Computed values

Calculations on CrNiRh2 (I4/mmm) with DFT-r2SCAN yield a magnitude of the Ni quadrupole coupling constant of 6.91 MHz, a highest zero-field quadrupole resonance frequency of the Ni nuclei of 3.60 MHz, an EFG V_zz (Rh) of 1.57 ×10²¹ V/m² and a quadrupole asymmetry parameter for rhodium of 0.22. With r2SCAN+U, we obtain for monoclinic Ba₂CaBi₂CuF₁₄ (C2/c) a magnitude of the Ca quadrupole coupling constant of 2.59 MHz, a highest zero-field quadrupole resonance frequency of the Ca nuclei of 0.546 MHz, an EFG V_zz (Bi) of 14.0 ×10²¹ V/m², a quadrupole asymmetry parameter for bismuth of 0.57, a magnitude of the Bi quadrupole coupling constant of 143 MHz and a highest zero-field quadrupole resonance frequency of the Bi nuclei of 23.1 MHz. Calculations on tetragonal Sc₂MgPd₄Ga (P4/mmm) with DFT-r2SCAN yield a magnitude of the Pd quadrupole coupling constant of 36.9 MHz, a highest zero-field quadrupole resonance frequency of the Pd nuclei of 10.3 MHz, an EFG V_zz (Ga) of 0.47 ×10²¹ V/m², a quadrupole asymmetry parameter for gallium of 0.00, a magnitude of the Ga quadrupole coupling constant of 1.95 MHz and a highest zero-field quadrupole resonance frequency of the Ga nuclei of 0.973 MHz. Calculations on hexagonal CaAlGe (P6̄m2) with DFT-r2SCAN yield a magnitude of the Al quadrupole coupling constant of 1.71 MHz, a highest zero-field quadrupole resonance frequency of the Al nuclei of 0.512 MHz, an EFG V_zz (Ge) of -0.33 ×10²¹ V/m², a quadrupole asymmetry parameter for germanium of 0.00, a magnitude of the Ge quadrupole coupling constant of 1.54 MHz and a highest zero-field quadrupole resonance frequency of the Ge nuclei of 0.257 MHz. With DFT-r2SCAN, we obtain for LaIrAs (I41md) a magnitude of the As quadrupole coupling constant of 14.9 MHz and a highest zero-field quadrupole resonance frequency of the As nuclei of 7.44 MHz. Calculations on orthorhombic LaMg₅Pd₂ (Immm) with DFT-r2SCAN yield a magnitude of the Pd quadrupole coupling constant of 54.1 MHz and a highest zero-field quadrupole resonance frequency of the Pd nuclei of 16.1 MHz. Calculations on rhombohedral Rb₃Bi₃UTe₈ (R3̄m) with r2SCAN+rVV10 yield a magnitude of the Bi quadrupole coupling constant of 92.6 MHz and a highest zero-field quadrupole resonance frequency of the Bi nuclei of 15.0 MHz. Calculations on tetragonal CsRb₂HgH₅ (I4/mcm) with DFT-r2SCAN yield a magnitude of the Rb quadrupole coupling constant of 8.78 MHz and a highest zero-field quadrupole resonance frequency of the Rb nuclei of 4.42 MHz. Calculations on orthorhombic Sc₂InB₂ (Cmmm) with DFT-r2SCAN yield a magnitude of the In quadrupole coupling constant of 54.1 MHz, a highest zero-field quadrupole resonance frequency of the In nuclei of 8.69 MHz, an EFG V_zz (B) of 0.91 ×10²¹ V/m², a quadrupole asymmetry parameter for boron of 0.42, a magnitude of the B quadrupole coupling constant of 0.891 MHz and a highest zero-field quadrupole resonance frequency of the B nuclei of 0.459 MHz. Calculations on triclinic C₁₀H₂₃NOZn (P1̄) with r2SCAN+rVV10 yield a magnitude of the Zn quadrupole coupling constant of 39.2 MHz, a highest zero-field quadrupole resonance frequency of the Zn nuclei of 11.6 MHz, an EFG V_zz (O) of 15.5 ×10²¹ V/m², a quadrupole asymmetry parameter for oxygen of 0.50, a magnitude of the O quadrupole coupling constant of 9.57 MHz and a highest zero-field quadrupole resonance frequency of the O nuclei of 2.75 MHz. With r2SCAN+rVV10, we obtain for orthorhombic Cs₂LiTaSe₄ (Fddd) a magnitude of the Li quadrupole coupling constant of 0.045 MHz, a highest zero-field quadrupole resonance frequency of the Li nuclei of 0.023 MHz, an EFG V_zz (Ta) of -3.51 ×10²¹ V/m², a quadrupole asymmetry parameter for tantalum of 0.85, a magnitude of the Ta quadrupole coupling constant of 269 MHz and a highest zero-field quadrupole resonance frequency of the Ta nuclei of 53.2 MHz. Calculations on wurtzite ZnO (P6₃mc) with DFT-r2SCAN yield a magnitude of the O quadrupole coupling constant of 0.096 MHz and a highest zero-field quadrupole resonance frequency of the O nuclei of 0.029 MHz. With DFT-r2SCAN, we obtain for CsPt(HF2)F4 (C2) a magnitude of the H quadrupole coupling constant of 0.055 MHz and a highest zero-field quadrupole resonance frequency of the H nuclei of 0.043 MHz. With DFT-r2SCAN, we obtain for tetragonal TiRh₅Zn₂ (I4/mmm) a magnitude of the Zn quadrupole coupling constant of 2.48 MHz and a highest zero-field quadrupole resonance frequency of the Zn nuclei of 0.743 MHz. Calculations on orthorhombic Ge₂AsTe₃ (Immm) with r2SCAN+rVV10 yield a magnitude of the As quadrupole coupling constant of 41.5 MHz and a highest zero-field quadrupole resonance frequency of the As nuclei of 20.8 MHz. With DFT-r2SCAN, we obtain for trigonal CsMgCoH₆ (P312) a magnitude of the Mg quadrupole coupling constant of 14.5 MHz, a highest zero-field quadrupole resonance frequency of the Mg nuclei of 4.36 MHz, an EFG V_zz (Co) of 1.99 ×10²¹ V/m², a quadrupole asymmetry parameter for cobalt of 0.00, a magnitude of the Co quadrupole coupling constant of 20.2 MHz and a highest zero-field quadrupole resonance frequency of the Co nuclei of 4.33 MHz. With DFT-r2SCAN, we obtain for monoclinic La₂Ru₂Ga (C2/c) a magnitude of the Ru quadrupole coupling constant of 133 MHz, a highest zero-field quadrupole resonance frequency of the Ru nuclei of 36.6 MHz, an EFG V_zz (Ga) of -7.91 ×10²¹ V/m², a quadrupole asymmetry parameter for gallium of 0.40, a magnitude of the Ga quadrupole coupling constant of 32.7 MHz and a highest zero-field quadrupole resonance frequency of the Ga nuclei of 16.8 MHz. Calculations on orthorhombic CaMgGeO₄ (Pnma) with DFT-r2SCAN yield a magnitude of the Mg quadrupole coupling constant of 4.62 MHz, a highest zero-field quadrupole resonance frequency of the Mg nuclei of 1.34 MHz, an EFG V_zz (Ge) of -5.60 ×10²¹ V/m², a quadrupole asymmetry parameter for germanium of 0.53, a magnitude of the Ge quadrupole coupling constant of 26.5 MHz and a highest zero-field quadrupole resonance frequency of the Ge nuclei of 4.32 MHz. Calculations on orthorhombic V₂Pd₂Pt (Cmmm) with DFT-r2SCAN yield a magnitude of the Pd quadrupole coupling constant of 88.4 MHz and a highest zero-field quadrupole resonance frequency of the Pd nuclei of 25.9 MHz. With DFT-r2SCAN, we obtain for MgAlO(PO4) (P21/c) a magnitude of the Al quadrupole coupling constant of 5.45 MHz, a highest zero-field quadrupole resonance frequency of the Al nuclei of 1.55 MHz, an EFG V_zz (P) of 1.36 ×10²¹ V/m² and a quadrupole asymmetry parameter for phosphorus of 0.10. With r2SCAN+U, we obtain for monoclinic MnVO₄ (Pc) a magnitude of the V quadrupole coupling constant of 8.35 MHz and a highest zero-field quadrupole resonance frequency of the V nuclei of 1.62 MHz. Calculations on GdMoO4 (I41/amd) with r2SCAN+U yield a magnitude of the Mo quadrupole coupling constant of 0.751 MHz, a highest zero-field quadrupole resonance frequency of the Mo nuclei of 0.225 MHz, an EFG V_zz (O) of -4.39 ×10²¹ V/m², a quadrupole asymmetry parameter for oxygen of 0.52, a magnitude of the O quadrupole coupling constant of 2.72 MHz and a highest zero-field quadrupole resonance frequency of the O nuclei of 0.779 MHz. With DFT-r2SCAN, we obtain for Li2CrHf2S6 (C2/m) a magnitude of the Cr quadrupole coupling constant of 22.4 MHz, a highest zero-field quadrupole resonance frequency of the Cr nuclei of 11.4 MHz, an EFG V_zz (Hf) of -4.05 ×10²¹ V/m², a quadrupole asymmetry parameter for hafnium of 0.80, a magnitude of the Hf quadrupole coupling constant of 330 MHz and a highest zero-field quadrupole resonance frequency of the Hf nuclei of 65.9 MHz. Calculations on tetragonal CeNiAsO (P4/nmm) with DFT-r2SCAN yield a magnitude of the As quadrupole coupling constant of 10.7 MHz, a highest zero-field quadrupole resonance frequency of the As nuclei of 5.42 MHz, an EFG V_zz (O) of 0.74 ×10²¹ V/m², a quadrupole asymmetry parameter for oxygen of 0.15, a magnitude of the O quadrupole coupling constant of 0.459 MHz and a highest zero-field quadrupole resonance frequency of the O nuclei of 0.137 MHz. Calculations on hexagonal Ba₂Mn₂Sb₂O (P6₃/mmc) with r2SCAN+rVV10 yield a magnitude of the Sb quadrupole coupling constant of 114 MHz, a highest zero-field quadrupole resonance frequency of the Sb nuclei of 34.3 MHz, an EFG V_zz (O) of 4.40 ×10²¹ V/m², a quadrupole asymmetry parameter for oxygen of 0.03, a magnitude of the O quadrupole coupling constant of 2.72 MHz and a highest zero-field quadrupole resonance frequency of the O nuclei of 0.817 MHz. Calculations on Zr2VAlN (P4/mmm) with DFT-r2SCAN yield a magnitude of the V quadrupole coupling constant of 13.6 MHz, a highest zero-field quadrupole resonance frequency of the V nuclei of 2.92 MHz, an EFG V_zz (Al) of -0.53 ×10²¹ V/m², a quadrupole asymmetry parameter for aluminum of 0.00, a magnitude of the Al quadrupole coupling constant of 1.87 MHz and a highest zero-field quadrupole resonance frequency of the Al nuclei of 0.560 MHz. Calculations on cubic Sr₃Au₄Al₄ (I4̄3m) with DFT-r2SCAN yield a magnitude of the Al quadrupole coupling constant of 2.19 MHz and a highest zero-field quadrupole resonance frequency of the Al nuclei of 0.656 MHz. With r2SCAN+U, we obtain for tetragonal NaLaCu₂F₈ (I422) a magnitude of the La quadrupole coupling constant of 35.0 MHz, a highest zero-field quadrupole resonance frequency of the La nuclei of 7.50 MHz, an EFG V_zz (Cu) of -16.0 ×10²¹ V/m², a quadrupole asymmetry parameter for copper of 0.04, a magnitude of the Cu quadrupole coupling constant of 85.3 MHz and a highest zero-field quadrupole resonance frequency of the Cu nuclei of 42.7 MHz. With DFT-r2SCAN, we obtain for monoclinic GdGaGe₂O₇ (P2₁/c) a magnitude of the Ga quadrupole coupling constant of 20.8 MHz and a highest zero-field quadrupole resonance frequency of the Ga nuclei of 11.8 MHz. Calculations on tetragonal NaLiGa₂Cl₈ (I4̄m2) with r2SCAN+rVV10 yield a magnitude of the Li quadrupole coupling constant of 0.013 MHz and a highest zero-field quadrupole resonance frequency of the Li nuclei of 0.006 MHz. With DFT-r2SCAN, we obtain for Rh2GeAs (Pmc21) a magnitude of the As quadrupole coupling constant of 62.6 MHz and a highest zero-field quadrupole resonance frequency of the As nuclei of 35.3 MHz. Calculations on orthorhombic HfNbSi₂ (Pmc2₁) with DFT-r2SCAN yield a magnitude of the Nb quadrupole coupling constant of 28.8 MHz and a highest zero-field quadrupole resonance frequency of the Nb nuclei of 4.64 MHz.